DFT-r2SCAN run on monoclinic AlZnNi3La (space group P2/m) finished: conventional cell volume (Z = 1) = 93.18 Å³, volume per atom = 15.53 Å³
DFT-r2SCAN run on SrGa2AsH2 (space group P1) finished: unit cell volume = 226.2 Å³, number of atoms in the cell = 12
SevenNet-0 (machine-learned potential) run on CrGa2As2 (space group Ibam) finished: cell volume V (Z = 4) = 345.6 Å³
DFT-PBEsol run on AgC2N3 (space group Pnma) finished: unit-cell volume = 367.6 Å³, number of atoms in the cell = 24, volume per atom = 15.32 Å³
DFT-PBEsol run on hexagonal BiAlCu (space group P6_3mc) finished: unit cell volume = 126.0 Å³, number of atoms in the cell = 6, volume per atom = 21.00 Å³
PET-OMat-S (machine-learned potential) run on orthorhombic NiFe3 (space group Cmmm) finished: unit-cell volume (8 atoms) = 91.26 Å³
DFT-r2SCAN run on Pd3Au12In (space group P4/mmm) finished: unit cell volume = 275.0 Å³, number of atoms in the cell = 16, volume per atom = 17.19 Å³
r2SCAN+rVV10 run on Cs3NaMg4Te4Cl4 (space group P-43m) finished: unit cell volume = 575.7 Å³, number of atoms in the cell = 16
MACE-MPA-0 (machine-learned potential) run on BaNbP2O8 (space group C2/m) finished: conventional cell volume (24 atoms) = 369.5 Å³
DFT-PBEsol run on vacancy-ordered double perovskite Rb2SnCl6 (space group Fm-3m) finished: unit-cell volume (36 atoms) = 1027 Å³
PET-OMAD-S (machine-learned potential) run on rhombohedral Sc3Y2N5 (space group R-3m) finished: cell volume (hexagonal axes) = 371.3 Å³, number of atoms in the cell = 30
r2SCAN+rVV10 run on orthorhombic Ta2SiO7 (space group Cmmm) finished: cell volume = 228.2 Å³, number of formula units Z = 2